DFT results

CaMn2As2 (P-3m1) was studied in r²SCAN (remark: not the ground state), where its unit cell volume equals 112.4 Å³ and its number of atoms in the cell equals 5.
WMoN$_2$ (Imm2) was studied in PET-OMAD-S (machine-learned potential), where its unit cell volume equals 79.94 Å³ and its number of formula units Z equals 2.
Within TPSS, rock-salt aluminum nitride is found to have a unit cell volume (Z = 4) of 66.99 Å³.
Within PBEsol+D3, InAlN$_2$ (Pmn2$_1$) is found to have a unit cell volume of 100.8 Å³ and a number of formula units Z of 2.
Within PBE+D3(BJ), WReS2Te2 (P-6m2) is found to have a unit cell volume of 119.6 Å³, a number of formula units Z of 1 and a volume per atom of 19.94 Å³.
Within PBE+D3(BJ), In$_4$Se$_3$S (P-6m2) is found to have a unit cell volume of 456.0 Å³ and a number of formula units Z of 2.
Within GGA-PBEsol, HgZnTe$_2$ (R3m) is found to have a unit cell volume (hexagonal axes) of 373.3 Å³, a number of formula units Z of 3 and a volume per atom of 31.11 Å³.
Within HSE03, Ni$_2$Cd$_3$ (P-3m1) is found to have a unit cell volume (5 atoms) of 87.94 Å³.
YAgSSe (Cmm2) was studied in GGA-PBEsol, where its unit cell volume equals 354.7 Å³ and its number of atoms in the cell equals 16.
WSTe (P-6m2) was studied in PBE+D3(BJ), where its unit cell volume equals 123.3 Å³ and its number of atoms in the cell equals 6.
C$_{20}$H$_{28}$S$_4$ (P-1) was studied in HSE06+D3, where its unit cell volume equals 489.5 Å³ and its number of formula units Z equals 1.
Within r2SCAN+rVV10, CsCeCoSe$_3$ (Cmcm) is found to have a unit cell volume of 730.3 Å³ and a number of atoms in the cell of 24.
Within r²SCAN, PdIn$_2$ (Fm-3m) is found to have a unit cell volume (Z = 4) of 262.5 Å³.
Within TM, RuZn$_2$Al$_6$ (P-62m) is found to have a unit cell volume of 134.6 Å³ and a number of atoms in the cell of 9.
Ba8Rh3Pt (R-3m) was studied in r2SCAN+rVV10, where its unit cell volume (hexagonal axes) equals 1492 Å³, its number of formula units Z equals 3 and its volume per atom equals 41.44 Å³.
Within vdW-DF-cx, Sc$_2$CS (P6$_3$/mmc) is found to have a unit cell volume of 120.7 Å³ and a number of atoms in the cell of 8.